When CoGaAl (Pnma) is calculated with r2SCAN, the ΔE<sub>hull</sub> is 95 meV per atom, the cohesive energy per atom is 3.98 eV per atom, the density of states at the Fermi level is 0.44 per eV per atom, the bare electronic specific heat coefficient γ is 3.09 mJ/(mol K²) and the density is 5.87 g/cc. When ordered Hf<sub>0.5</sub>Zr<sub>0.5</sub>TaSi (I4mm) is calculated with r2SCAN, the ΔE<sub>hull</sub> is 30 meV per atom, the cohesive energy per atom is 6.95 eV per atom, the density of states at the Fermi level is 0.40 per eV per atom, the bare electronic specific heat coefficient γ is 2.82 mJ/(mol K²), the density is 10.62 g/cc and the formation energy per atom including spin-orbit coupling is -0.734 eV per atom. We ran r2SCAN on La<sub>3</sub>AgAu<sub>3</sub> (Imm2) and found that its ΔE<sub>hull</sub> is 36 meV per atom, its cohesive energy per atom is 4.31 eV per atom, its density of states at the Fermi level is 0.70 per eV per atom, its bare electronic specific heat coefficient γ is 11.62 mJ/(mol K²), its density is 9.84 g/cc and its formation energy per atom including spin-orbit coupling is -0.773 eV per atom. When MoCr<sub>4</sub>Ru (F-43m) is calculated with r2SCAN, the ΔE<sub>hull</sub> is 297 meV per atom, the cohesive energy per atom is 4.03 eV per atom, the density of states at the Fermi level is 0.97 per eV per atom, the bare electronic specific heat coefficient γ is 13.68 mJ/(mol K²) and the density is 8.97 g/cc.